First-principles data

rVV10 run on In2Te5(I) (space group Cc, #9) finished: volume of the unit cell = 1008 Å³, number of atoms in the cell = 28
DFT (LDA) run on CdMnTe2 (space group I-42d, #122) (remark: not the ground state) finished: volume of the unit cell = 503.4 Å³, number of formula units Z = 4, volume per atom = 31.46 Å³
DFT-PBE run on Si2GeC (space group P-4m2, #115) finished: volume of the unit cell (Z = 1) = 61.73 Å³
DFT-PBEsol run on Cd2Ge2Sb3P (space group C2) finished: volume of the unit cell = 455.8 Å³, number of formula units Z = 2
r2SCANh run on PdIn14Ge6S28 (space group P-1, #2) finished: volume of the unit cell = 1123 Å³, number of atoms in the cell = 49, volume per atom = 22.91 Å³
DFT-PBEsol run on Ag6GeCrS8 (space group Pm) finished: volume of the unit cell (16 atoms) = 337.9 Å³
vdW-DF2 run on IrSn4 (space group P4/nbm, #125) finished: volume of the unit cell = 276.1 Å³, number of formula units Z = 2
r2SCAN+rVV10 run on ScTiZn4Al2 (space group P4/mmm, #123) finished: volume of the unit cell = 123.1 Å³, number of formula units Z = 1
MACE-MPA-0 (machine-learned potential) run on LiCuSn (space group P63/mmc) finished: volume of the unit cell = 103.2 Å³, number of atoms in the cell = 6
MACE-MPA-0 (machine-learned potential) run on Ag2CrO2 (space group P-3m1) finished: volume of the unit cell (5 atoms) = 69.46 Å³
DFT-r2SCAN run on ZrS2 (space group Pnma, #62) finished: volume of the unit cell (12 atoms) = 217.8 Å³, volume per atom = 18.15 Å³
PET-OMat-S (machine-learned potential) run on InMn2Rh3 (space group P4/mmm, #123) finished: volume of the unit cell (Z = 1) = 90.04 Å³
BLYP run on HfMoSn (space group I4/mmm, #139) finished: volume of the unit cell (Z = 4) = 266.3 Å³, volume per atom = 22.20 Å³
DFT-r2SCAN run on Hg4Se3S (space group P3_221, #154) finished: volume of the unit cell = 656.6 Å³, number of formula units Z = 3, volume per atom = 27.36 Å³
DFT (LDA) run on MgAg5Al4 (space group P4/mmm, #123) (remark: doubtful: it relaxed to a cell whose proportions differ from the given one's by over 8%) finished: volume of the unit cell (10 atoms) = 157.8 Å³
DFT-r2SCAN run on BaSrMg4 (space group Imm2, #44) finished: volume of the unit cell = 415.7 Å³, number of formula units Z = 2
DFT-r2SCAN run on Ba3Sr2Au3 (space group Cm, #8) finished: volume of the unit cell = 1450 Å³, number of atoms in the cell = 32, volume per atom = 45.30 Å³
BEEF-vdW run on Ti2Cu6B (space group Fm-3m) finished: volume of the unit cell (Z = 4) = 462.2 Å³
DFT-PBEsol run on ThNi2P2 (space group P4/nmm) finished: volume of the unit cell (10 atoms) = 147.3 Å³
DFT-r2SCAN run on ordered ZnS0.25Se0.5Te0.25 (space group P-4m2, #115) finished: volume of the unit cell = 186.2 Å³, number of atoms in the cell = 8
MACE-MPA-0+D3(BJ) (machine-learned potential) run on TiSiC2 (space group P3m1, #156) finished: volume of the unit cell (Z = 4) = 184.2 Å³, volume per atom = 11.51 Å³
HSEsol run on Li4CaMg2Si2N6 (space group P-1, #2) finished: volume of the unit cell (Z = 1) = 154.7 Å³
DFT-PBE run on NbC (space group P-6m2) finished: volume of the unit cell = 23.24 Å³, number of atoms in the cell = 2
DFT-PBE run on rhombohedral BaTiO3 (space group R3m, #160) finished: volume of the unit cell (hexagonal axes) = 203.1 Å³, number of formula units Z = 3